Computed values

## HfZrInGa (space group P4mm)
TPSS results
cell volume V: 79.09 Å³
number of atoms in the cell: 4

## In4NPSb2 (space group R3m, #160)
PET-MAD-S 1.6 (machine-learned potential) results
cell volume V (hexagonal axes, Z = 3): 651.1 Å³

## YSiBr (space group P-3m1, #164)
r²SCAN+rVV10 results
cell volume V (Z = 2): 147.2 Å³
volume per atom: 24.54 Å³

## ZrV2Mn (space group P4/mmm, #123)
BEEF-vdW results
cell volume V: 59.97 Å³
number of formula units Z: 1

## TiPt3 (space group I4/mmm, #139)
revTPSS results
cell volume V (Z = 2): 119.1 Å³

## TlTiWO5F (space group Ima2, #46)
DFT-r2SCAN results
cell volume V: 545.0 Å³
number of formula units Z: 4

## V3Fe3Sn4 (space group P-1, #2)
DFT-r2SCAN results
cell volume V: 349.8 Å³
number of formula units Z: 2
volume per atom: 17.49 Å³

## C15 CaNi2 (space group Fd-3m, #227)
DFT-r2SCAN results
cell volume V (Z = 8): 360.2 Å³

## NiAl2GeO6 (space group R3)
r²SCAN+U results
cell volume V (hexagonal axes, Z = 3): 270.6 Å³

## TiS2 (space group R-3m)
r²SCAN+rVV10 results
cell volume V (hexagonal axes, Z = 3): 190.4 Å³

## B4P2AsSb (space group P-4m2, #115)
GFN1-xTB (tight binding) results
cell volume V (Z = 1): 106.6 Å³

## BaCr2S3 (space group Cmcm)
DFT-r2SCAN results
cell volume V: 544.6 Å³
number of formula units Z: 4

## PbMnPaO6 (space group C2, #5)
DFT-r2SCAN results
cell volume V (Z = 2): 236.7 Å³

## Ti2NbPb (space group P42/mmc, #131)
DFT-r2SCAN results
cell volume V: 151.0 Å³
number of atoms in the cell: 8
volume per atom: 18.88 Å³

## Y2Zn3In (space group Fmmm, #69)
DFT-r2SCAN results
cell volume V: 1026 Å³
number of atoms in the cell: 48

## Mg7Ge9O24 (space group P2, #3)
DFT-r2SCAN results
cell volume V: 448.8 Å³
number of atoms in the cell: 40

## Sr2Cd3O5 (space group Cmmm, #65)
DFT-PBEsol results
cell volume V: 313.2 Å³
number of atoms in the cell: 20

## LiPb3MnTa4S9 (space group R3m)
r²SCAN+rVV10 results
cell volume V (hexagonal axes, Z = 3): 1080 Å³

## InGaPAs (space group Pmm2, #25)
PET-MAD-S 1.6+D3(BJ) (machine-learned potential) results
cell volume V: 95.33 Å³
number of atoms in the cell: 4
volume per atom: 23.83 Å³

## PdNi2InSb (space group P3m1)
DFT-r2SCAN results
cell volume V (Z = 1): 81.76 Å³

## CsLiCdTe2 (space group I-4m2, #119)
PET-OMat-S (machine-learned potential) results
cell volume V (Z = 2): 353.0 Å³

## InGaPSb (space group Pmm2)
DFT-PBEsol results
cell volume V: 107.4 Å³
number of formula units Z: 1

## AcMg2InSe5 (space group Cmc21, #36)
r²SCAN+rVV10 results
cell volume V (36 atoms): 883.1 Å³

## chalcopyrite ZnGeP2 (space group I-42d)
BLYP results
cell volume V (Z = 4): 354.6 Å³